Simulation summary

According to DFT (PBEsol), Na2HgMnCl6 (R3) (spins alternating (10-11) planes) has a maximum local spin moment of 4.330 μB and an energy referenced to the solution from a ferromagnetic initial guess of -20.15 meV per Mn atom.
According to r2SCAN+rVV10, Au2Co2TeO6 (C2/m) has a maximum local spin moment of 2.666 μB.
According to DFT (PBEsol), a (010) slab of delta-manganese(II) orthogermanate (slab thickness = 9.3 Å) (remark: not the ground state; doubtful: the result may have an error that comes from the set-up or the analysis) has a maximum local spin moment of 4.171 μB.
According to HSE06 hybrid DFT, VSe (Cmcm) (+3% uniaxial strain along [010]) has a maximum local spin moment of 2.512 μB.
According to r2SCAN+SOC, MnKCsF2Cl4 (I-4m2) has a maximum local spin moment of 2.943 μB and a highest atom-resolved orbital moment m_L in absolute value of 0.000 μB.
According to r2SCAN meta-GGA, PtCoF6 (R-3) has a maximum local spin moment of 2.749 μB.
At the HSE12 level, VCr3InTe8 (R3m) shows a maximum local spin moment of 3.462 μB.
According to MVS, ZnMnLa2As2S2 (P-4m2) ((100) in-plane biaxial strain of +1%) has a maximum local spin moment of 4.143 μB.
At the HSE06 hybrid DFT level, Sr2NiSeO6 (I4/m) (on the lattice of Sr2NiTeO6) shows a maximum local spin moment of 1.763 μB.
At the DFT (PBEsol) level, CrZnF6 (R-3) (+1.2% strain applied along the [0001] axis) shows a maximum local spin moment of 1.713 μB, a total energy per atom referenced to zero strain of 0.356 meV per atom and a uniaxial stress (tension positive) of 0.807 GPa.
According to r2SCAN meta-GGA, Mg2MnCl6 (C2/m) has a maximum local spin moment of 4.561 μB.
According to PBEsol+U, kieserite-type H2MnSeO5 (remark: not the ground state) has a maximum local spin moment of 4.187 μB.